First-principles data

According to r²SCAN, orthorhombic barium metatitanate has a unit-cell volume (Z = 2) of 131.3 Å³ and a volume per atom of 13.13 Å³.
According to MACE-MPA-0 (machine-learned potential), trirutile cobalt(II) antimonate has a unit-cell volume (Z = 2) of 210.8 Å³.
At the PBEsol level, InGaAl2P4 (I-42m) shows a unit-cell volume of 343.4 Å³ and a number of formula units Z of 2.
According to PET-OMat-S (machine-learned potential), SnGe (P3m1) has a unit-cell volume of 241.8 Å³ and a number of atoms in the cell of 8.